Simulation summary

At the r²SCAN level, trigonal Ru-Pt compound Ru2Pt (space group No. 164) shows a ΔE_hull of 49 meV per atom, an E_coh per atom of 6.07 eV/atom, a density of states at the Fermi level of 0.97 per eV per atom, a γ_band of 6.90 mJ/(mol K²), a mass per unit volume of 15.54 g/cm³ and an E_form (SOC) of 0.027 eV/atom.
At the r²SCAN level, monoclinic Pd-Au-Zn compound Pd2Au3Zn4 (space group No. 12) shows a ΔE_hull of 7 meV per atom, an E_coh per atom of 3.08 eV/atom, a density of states at the Fermi level of 0.23 per eV per atom, a γ_band of 4.77 mJ/(mol K²), a mass per unit volume of 13 g/cm³ and an E_form (SOC) of -0.377 eV/atom.
According to r²SCAN, orthorhombic La-Mg-Ir compound LaMg2Ir (space group No. 63) has a ΔE_hull of 5 meV per atom, an E_coh per atom of 4.12 eV/atom, a density of states at the Fermi level of 0.70 per eV per atom, a γ_band of 6.60 mJ/(mol K²), a mass per unit volume of 6.86 g/cm³ and an E_form (SOC) of -0.482 eV/atom.
According to r2SCAN+rVV10, orthorhombic Hg3Te2S (space group No. 36) has a ΔE_hull of 28 meV per atom, an E_coh per atom of 1.88 eV/atom, a density of states at the Fermi level of 0.004 per eV per atom, a γ_band of 0.048 mJ/(mol K²), a mass per unit volume of 7.84 g/cm³ and an E_form (SOC) of -0.175 eV/atom.